Computed values

- rhombohedral Cu2TeI6 (space group R-3): r²SCAN+D3(BJ) unit cell volume (hexagonal axes) 952.2 Å³, number of formula units Z 3
- cubic TiGa3 (space group Pm-3m): HSE06 unit cell volume 62.33 Å³, number of atoms in the cell 4
- monoclinic InSbAl2As4 (space group Pm): LDA unit cell volume (8 atoms) 203.6 Å³
- monoclinic Ta4Si (space group C2): r2SCAN unit cell volume (Z = 32) 2752 Å³